Calculated properties

rock-salt NaCl (space group Fm-3m) by PET-OMAD-S (machine-learned potential) => unit-cell volume (8 atoms) 176.6 Å³